First-principles data

## Ti6Ni5Ga (P-1)
r²SCAN results
saturation magnetization: 0.18 T
degree of spin polarisation at the Fermi energy: 19 %

## RbPt2S3 (R-3m), Pt vacancy, site 9e at 0.5 0 0
r2SCAN with HSE06 band edges results
remark: further charges may be stable
reorganisation energy λ for electron capture by a centre of charge 0: 0.89 eV
average phonon energy for electron capture in charge state 0: 20 meV
Huang–Rhys factor S (lower bound, electron capture, q = 0): 44.4
classical barrier for nonradiative electron capture in the 0 charge state: 0.01 eV

## hexagonal Ca<sub>2</sub>Sn<sub>3</sub>O<sub>8</sub> (P6<sub>3</sub>mc)
r²SCAN results
remark: signs depend on the cell's orientation
frequency-doubling coefficient d<sub>33</sub>: -2.10 pm/V
frequency-doubling coefficient d<sub>31</sub>: 0.18 pm/V

## monoclinic HgTe<sub>6</sub> (C2)
Boltzmann equation in r2SCAN+rVV10 results
wave-like tunneling fraction of the lattice thermal conductivity at 300 K from the Boltzmann transport equation with r2SCAN: 19.48 %
κ<sub>ph</sub> anisotropy ratio (max/min, 300 K, r2SCAN-BTE): 1.26
lowest principal lattice thermal conductivity at 300 K from the phonon Boltzmann equation with r2SCAN force constants: 0.54 W/m-K
r2SCAN BTE mode-averaged phonon linewidth normalized by frequency at 300 K: 3.46 %
directionally averaged lattice thermal conductivity κ<sub>L</sub> at 300 K from the r2SCAN phonon BTE: 0.60 W/m-K